Computed values

formula	space group	method	result
α-MoB	-	LDA	unit cell volume 159.9 Å³; number of formula units Z 8; volume per atom 9.993 Å³
cubic Ta3Ag	Pm-3n, #223	PET-OMat-S (machine-learned potential)	unit cell volume 144.0 Å³; number of atoms in the cell 8